DFT results

Compound  Symmetry  Case  Theory  Remark  Result  observed
strontium tantalum oxide SrTa4O11  P6322, #182  at 300 K  r²SCAN  -  lattice heat conductivity 2.3 W/m·K; lattice thermal conductivity κl in the absence of isotopic disorder 2.3 W/m·K; lattice contribution to the thermal conductivity with 100 nm grains 1.8 W/m·K; lattice component of thermal diffusivity 0.97 mm²/s; heat capacity at constant volume (Cv) 2.38 MJ/(m³ K); heat-capacity-weighted mean anharmonic linewidth relative to frequency (%) 4.4  -
scheelite-type yttrium arsenate  -  at 600 K  r²SCAN  -  lattice thermal conductivity (κl) along [100] 6.4 W/m·K; lattice thermal conductivity κl in the b direction 6.4 W/m·K; lattice thermal conductivity along the c axis 4.5 W/m·K  -
neodymium magnesium tin oxide Nd2MgSnO6  P21/c, #14  at 300 K  r²SCAN  -  lattice heat conductivity 5.1 W/m·K; lattice thermal conductivity κl in the absence of isotopic disorder 5.1 W/m·K; lattice contribution to the thermal conductivity with 100 nm grains 3.1 W/m·K; lattice component of thermal diffusivity 2.0 mm²/s; heat capacity at constant volume (Cv) 2.60 MJ/(m³ K); heat-capacity-weighted mean anharmonic linewidth relative to frequency (%) 2.3  -
titanium tin oxide TiSnO4  I-4m2, #119  at 300 K  r²SCAN  -  lattice thermal conductivity (κl) along [100] 11 W/m·K; lattice thermal conductivity κl in the b direction 11 W/m·K; lattice thermal conductivity along the c axis 5.5 W/m·K  -
barium manganese vanadium oxide BaMn2V2O8  I41/acd, #142  at 600 K  r²SCAN+U  -  lattice heat conductivity 1.3 W/m·K; lattice thermal conductivity κl in the absence of isotopic disorder 1.3 W/m·K; lattice contribution to the thermal conductivity with 100 nm grains 1.2 W/m·K; lattice component of thermal diffusivity 0.45 mm²/s; heat capacity at constant volume (Cv) 2.88 MJ/(m³ K); heat-capacity-weighted mean anharmonic linewidth relative to frequency (%) 5.7  -
MgAs4  P41212  at 600 K  r²SCAN  -  lattice heat conductivity 1.5 W/m·K; lattice thermal conductivity κl in the absence of isotopic disorder 1.5 W/m·K; lattice contribution to the thermal conductivity with 100 nm grains 1.2 W/m·K; lattice component of thermal diffusivity 0.86 mm²/s; heat capacity at constant volume (Cv) 1.73 MJ/(m³ K); heat-capacity-weighted mean anharmonic linewidth relative to frequency (%) 3.2  -
barium tin sulfide BaSnS2  P21/c, #14  at 300 K  r²SCAN+rVV10  -  lattice thermal conductivity (κl) along [100] 1.7 W/m·K; lattice thermal conductivity κl in the b direction 0.81 W/m·K; lattice thermal conductivity along the c axis 1.5 W/m·K  -
nickel platinum oxide NiPt2O6  P-31m, #162  at 300 K  r²SCAN+U  metallic, and in good metals electrons carry most of the heat; the lattice part leaves out scattering by electrons, so may be too high  lattice heat conductivity 21 W/m·K; lattice thermal conductivity κl in the absence of isotopic disorder 21 W/m·K; lattice contribution to the thermal conductivity with 100 nm grains 12 W/m·K; lattice component of thermal diffusivity 7.2 mm²/s; heat capacity at constant volume (Cv) 2.86 MJ/(m³ K); heat-capacity-weighted mean anharmonic linewidth relative to frequency (%) 0.64  -
potassium sodium aluminum arsenide K2NaAlAs2  Ibam, #72  at 300 K  r²SCAN+rVV10  -  lattice heat conductivity 2.4 W/m·K; lattice thermal conductivity κl in the absence of isotopic disorder 2.4 W/m·K; lattice contribution to the thermal conductivity with 100 nm grains 1.9 W/m·K; lattice component of thermal diffusivity 1.6 mm²/s; heat capacity at constant volume (Cv) 1.47 MJ/(m³ K); heat-capacity-weighted mean anharmonic linewidth relative to frequency (%) 1.5  -
lanthanum yttrium iron oxide La3YFe4O12  Pm, #6  at 600 K  r²SCAN+U  -  lattice thermal conductivity (κl) along [100] 2.8 W/m·K; lattice thermal conductivity κl in the b direction 2.5 W/m·K; lattice thermal conductivity along the c axis 2.2 W/m·K  -
In2O5P  P-1, #2  at 300 K  r²SCAN  -  lattice heat conductivity 3.8 W/m·K; lattice thermal conductivity κl in the absence of isotopic disorder 3.8 W/m·K; lattice contribution to the thermal conductivity with 100 nm grains 2.7 W/m·K; lattice component of thermal diffusivity 1.6 mm²/s; heat capacity at constant volume (Cv) 2.34 MJ/(m³ K); heat-capacity-weighted mean anharmonic linewidth relative to frequency (%) 2.1  -
Cu2Li2TeO6  C2/m, #12  at 300 K  r²SCAN  -  lattice thermal conductivity (κl) along [100] 6.2 W/m·K; lattice thermal conductivity κl in the b direction 10 W/m·K; lattice thermal conductivity along the c axis 3.6 W/m·K  -
yttrium scandate  Pnma, #62  at 600 K  r²SCAN  -  lattice thermal conductivity (κl) along [100] 2.1 W/m·K; lattice thermal conductivity κl in the b direction 2.1 W/m·K; lattice thermal conductivity along the c axis 2.1 W/m·K  -
magnesium ruthenium oxide MgRu2O6  P321, #150  at 600 K  r²SCAN  -  lattice heat conductivity 7.9 W/m·K; lattice thermal conductivity κl in the absence of isotopic disorder 8.0 W/m·K; lattice contribution to the thermal conductivity with 100 nm grains 5.4 W/m·K; lattice component of thermal diffusivity 2.1 mm²/s; heat capacity at constant volume (Cv) 3.75 MJ/(m³ K); heat-capacity-weighted mean anharmonic linewidth relative to frequency (%) 2.3  -
ordered BeGe0.5Si0.5N2  I-4, #82  at 300 K  r²SCAN  -  lattice thermal conductivity (κl) along [100] 87 W/m·K; lattice thermal conductivity κl in the b direction 87 W/m·K; lattice thermal conductivity along the c axis 110 W/m·K  -
AgPS2  R-3  at 300 K  r²SCAN  -  lattice thermal conductivity (κl) along [100] 0.98 W/m·K; lattice thermal conductivity κl in the b direction 0.98 W/m·K; lattice thermal conductivity along the c axis 0.59 W/m·K  -
BaMn2FeSi2O9  C2  at 300 K  r²SCAN+U  -  lattice heat conductivity 1.5 W/m·K; lattice thermal conductivity κl in the absence of isotopic disorder 1.5 W/m·K; lattice contribution to the thermal conductivity with 100 nm grains 1.4 W/m·K; lattice component of thermal diffusivity 0.62 mm²/s; heat capacity at constant volume (Cv) 2.37 MJ/(m³ K); heat-capacity-weighted mean anharmonic linewidth relative to frequency (%) 5.4  -
copper iron indium selenide Cu2FeInSe4  I-42m, #121  at 300 K  r²SCAN  -  lattice thermal conductivity (κl) along [100] 7.3 W/m·K; lattice thermal conductivity κl in the b direction 7.3 W/m·K; lattice thermal conductivity along the c axis 6.9 W/m·K  -
zinc beryllium oxide ZnBe3O4  I-42m, #121  at 300 K  r²SCAN  -  lattice thermal conductivity (κl) along [100] 39 W/m·K; lattice thermal conductivity κl in the b direction 39 W/m·K; lattice thermal conductivity along the c axis 41 W/m·K  -
yttrium vanadium oxide Y3VO6  R-3, #148  at 600 K  r²SCAN+U  -  lattice thermal conductivity (κl) along [100] 2.7 W/m·K; lattice thermal conductivity κl in the b direction 2.7 W/m·K; lattice thermal conductivity along the c axis 2.5 W/m·K  -
La2YAgS5  Cmc21  at 300 K  r²SCAN  -  lattice thermal conductivity (κl) along [100] 1.1 W/m·K; lattice thermal conductivity κl in the b direction 0.54 W/m·K; lattice thermal conductivity along the c axis 0.54 W/m·K  -
Mg2MnTe3  Cc  at 300 K  r²SCAN+rVV10  -  lattice thermal conductivity (κl) along [100] 9.8 W/m·K; lattice thermal conductivity κl in the b direction 9.3 W/m·K; lattice thermal conductivity along the c axis 9.3 W/m·K  -
ordered ZnSn0.5Ge0.5As2  I-4, #82  at 600 K  r²SCAN  -  lattice heat conductivity 7.2 W/m·K; lattice thermal conductivity κl in the absence of isotopic disorder 7.2 W/m·K; lattice contribution to the thermal conductivity with 100 nm grains 3.8 W/m·K; lattice component of thermal diffusivity 4.2 mm²/s; heat capacity at constant volume (Cv) 1.71 MJ/(m³ K); heat-capacity-weighted mean anharmonic linewidth relative to frequency (%) 2.0  -
Ce3MgAlS7  P63  at 300 K  r²SCAN  -  lattice heat conductivity 1.9 W/m·K; lattice thermal conductivity κl in the absence of isotopic disorder 1.9 W/m·K; lattice contribution to the thermal conductivity with 100 nm grains 1.3 W/m·K; lattice component of thermal diffusivity 1.1 mm²/s; heat capacity at constant volume (Cv) 1.66 MJ/(m³ K); heat-capacity-weighted mean anharmonic linewidth relative to frequency (%) 2.1  -
gallium aluminum telluride GaAl2Te3  C2/m, #12  at 300 K  r²SCAN+rVV10  -  lattice thermal conductivity (κl) along [100] 1.9 W/m·K; lattice thermal conductivity κl in the b direction 12 W/m·K; lattice thermal conductivity along the c axis 2.6 W/m·K  -
omega-hafnium  -  at 600 K  r²SCAN  metallic, and in good metals electrons carry most of the heat; by r2SCAN, their part is 20 W/(m K) at 300 K; the lattice part leaves out scattering by electrons, so may be too high  lattice thermal conductivity (κl) along [100] 3.1 W/m·K; lattice thermal conductivity κl in the b direction 3.1 W/m·K; lattice thermal conductivity along the c axis 7.4 W/m·K  -
Ba2I3Br  C2/m  at 300 K  r²SCAN+rVV10  -  lattice thermal conductivity (κl) along [100] 0.62 W/m·K; lattice thermal conductivity κl in the b direction 0.93 W/m·K; lattice thermal conductivity along the c axis 0.54 W/m·K  -
YbPO4  I41/amd  at 600 K  r²SCAN  -  lattice thermal conductivity (κl) along [100] 5.5 W/m·K; lattice thermal conductivity κl in the b direction 5.5 W/m·K; lattice thermal conductivity along the c axis 7.4 W/m·K  -
ordered HgGe0.5Si0.5P2  I-4, #82  at 300 K  r²SCAN  -  lattice thermal conductivity (κl) along [100] 2.6 W/m·K; lattice thermal conductivity κl in the b direction 2.6 W/m·K; lattice thermal conductivity along the c axis 2.3 W/m·K  -
indium oxyhydroxide  Pmn21, #31  at 300 K  r²SCAN  -  lattice heat conductivity 17 W/m·K; lattice thermal conductivity κl in the absence of isotopic disorder 17 W/m·K; lattice contribution to the thermal conductivity with 100 nm grains 9.7 W/m·K; lattice component of thermal diffusivity 6.7 mm²/s; heat capacity at constant volume (Cv) 2.56 MJ/(m³ K); heat-capacity-weighted mean anharmonic linewidth relative to frequency (%) 1.3  -
copper(II) tantalate  P-1, #2  at 600 K  r²SCAN  -  lattice heat conductivity 4.8 W/m·K; lattice thermal conductivity κl in the absence of isotopic disorder 4.8 W/m·K; lattice contribution to the thermal conductivity with 100 nm grains 3.7 W/m·K; lattice component of thermal diffusivity 1.6 mm²/s; heat capacity at constant volume (Cv) 3.06 MJ/(m³ K); heat-capacity-weighted mean anharmonic linewidth relative to frequency (%) 3.7  -
InGaSb2  I-42d  at 300 K  r²SCAN+rVV10  -  lattice heat conductivity 14 W/m·K; lattice thermal conductivity κl in the absence of isotopic disorder 14 W/m·K; lattice contribution to the thermal conductivity with 100 nm grains 4.7 W/m·K; lattice component of thermal diffusivity 11 mm²/s; heat capacity at constant volume (Cv) 1.27 MJ/(m³ K); heat-capacity-weighted mean anharmonic linewidth relative to frequency (%) 0.77  Ga0.5In0.5Sb (alloy, F-43m): thermal conductivity = 0.053 W/(cm K), or 5.3 W/(m K) (polycrystal, 300 K)